First-principles data

[HSE06] triclinic C17H14O3S (P-1): calculated VBM–CBM gap = 3.8 eV
[r2SCAN+rVV10] C4H5FO2 (P21/c): calculated VBM–CBM gap = 3.8 eV
[PBE0] triclinic KSbSe2 (P-1), at the r2SCAN+rVV10 geometry: calculated VBM–CBM gap = 2.7 eV
[HSE06] orthorhombic K2Ag2SiS4 (Fddd): calculated VBM–CBM gap = 3.3 eV
[r2SCAN] double perovskite Ba2YSbO6 (Fm-3m): calculated VBM–CBM gap = 4.8 eV
[PBEsol] MnNi2 (P21/m), +3% uniaxial strain along [100], other dimensions held: calculated VBM–CBM gap = 0.0 eV
[HSE06] monoclinic BaIn2(P2O7)2 (C2/c): calculated VBM–CBM gap = 6.2 eV
[r2SCAN] monoclinic Tl2TcCl2F4 (C2/m): calculated VBM–CBM gap = 2.3 eV